First-principles data

cubic LiPbIrH6 (F-43m) by SevenNet-0 (machine-learned potential) → lowest Γ-point phonon frequency excluding acoustic modes (imaginary reported as negative) 32.24 cm⁻¹